First-principles data

Crystal, Space group, Method, Remark, Result
As2PaRb, R-3m, r²SCAN, -, net magnetic moment 0.00 μB/formula unit
B2Ni2O6Sr, I4/mcm, PBE+U, -, magnetic moment 0.00 μB/formula unit
CuFe2Hf5, Cm, r²SCAN, -, total magnetic moment per formula unit 0.00 μB
AgMnO2, P6_3/mmc, GGA-PBEsol, "not the ground state; doubtful: the run may have ended in a false, metastable or unconverged electronic or spin state", total magnetic moment 3.85 μB per formula unit
SmRh2Ge2, I4/mmm, r²SCAN, 4f moments left out, total magnetic moment 0.00 μB per formula unit
Mg3O16Te2Zn7, C222_1, r²SCAN, -, net magnetic moment 0.00 μB/formula unit
Co2Ni2Be3Si3, P-3m1, r²SCAN, -, net magnetic moment 0.00 μB/formula unit
MgScVO4, C2/m, r²SCAN+U, -, magnetic moment 0.00 μB per formula unit